According to r²SCAN+rVV10, Ag2 K2 Pu1 Te4 (C2/m) has an electron occupation of the 3p subshell per potassium atom of 6.0, a potassium 3p band centre (filled states only, valence band top at zero) of -14.15 eV, an electron occupation of the 4d subshell per silver atom of 9.9, a silver 4d band centre (filled states only, valence band top at zero) of -4.11 eV, an electron occupation of the 6d subshell per plutonium atom of 2.4 and an electron occupation of the 5f subshell per plutonium atom of 5.3.